PdSO4 (space group C2/c) was studied in r2SCAN, harmonic, where its edge wavenumber ratio ν_high/ν_low for the first gap in the r2SCAN lattice vibration spectrum (1 in the absence of a gap) equals 1.24, its zero-point energy (r2SCAN) equals 91.7 meV/atom and its vibrational contribution to the entropy at 298 K using the r²SCAN functional equals 106.2 J/(mol K). Within r2SCAN meta-GGA, YCN₂F (space group Cmcm) is found to have a heat capacity at constant volume (50 K) of 10.5 J/(mol K), a heat capacity at constant volume (100 K) of 36.0 J/(mol K), a heat capacity at constant volume (200 K) of 71.0 J/(mol K), a heat capacity at constant volume (298 K) of 87.5 J/(mol K), a heat capacity at constant volume (600 K) of 106.5 J/(mol K) and a heat capacity at constant volume (1000 K) of 116.0 J/(mol K). Within r2SCAN meta-GGA, Pd5Cu4Ga (space group P4/mmm) is found to have an energy above the convex hull of 43 meV/atom, a cohesive energy (E_coh) of 4.16 eV per atom, a Fermi-level density of states of 0.25 per eV per atom, a band-structure Sommerfeld coefficient γ_band of 5.8 mJ/(mol K²) and a density of 10.6 g/cm3. Au₂CaGe₂ (space group I4/mmm) was studied in r2SCAN meta-GGA, where its energy above the convex hull equals 132 meV/atom, its cohesive energy (E_coh) equals 3.70 eV per atom, its Fermi-level density of states equals 0.47 per eV per atom, its band-structure Sommerfeld coefficient γ_band equals 5.55 mJ/(mol K²), its density equals 9.24 g/cm3 and its formation energy per atom including spin-orbit coupling equals -0.381 eV per atom. In the lab, it shows a density of 9.58 g/cm³ (ThCr2Si2 type, X-ray density, X-ray diffraction). Within r2SCAN meta-GGA, Ir₅MnMg₂B₂ (space group P4/mbm) is found to have an energy above the convex hull of 0.0 meV/atom, a cohesive energy (E_coh) of 5.99 eV per atom, a Fermi-level density of states of 0.28 per eV per atom, a band-structure Sommerfeld coefficient γ_band of 6.7 mJ/(mol K²), a density of 13.96 g/cm3 and a formation energy per atom including spin-orbit coupling of -0.509 eV per atom. InIr₆La₁₂ (space group Im-3) was studied in r2SCAN meta-GGA, where its energy above the convex hull equals 63 meV/atom, its cohesive energy (E_coh) equals 5.50 eV per atom, its Fermi-level density of states equals 0.77 per eV per atom, its band-structure Sommerfeld coefficient γ_band equals 34.4 mJ/(mol K²), its density equals 8.55 g/cm3 and its formation energy per atom including spin-orbit coupling equals -0.622 eV per atom. Within r2SCAN+U, MnEuSrO₄ (space group I4mm) is found to have an energy above the convex hull of 0.0 meV/atom, a Fermi-level density of states of 0.76 per eV per atom, a band-structure Sommerfeld coefficient γ_band of 12.53 mJ/(mol K²) and a density of 6.58 g/cm3. Ti6As2O (space group C2/m) was studied in PBEsol+DMFT, where its γ_el equals 20.214 mJ/(mol K²).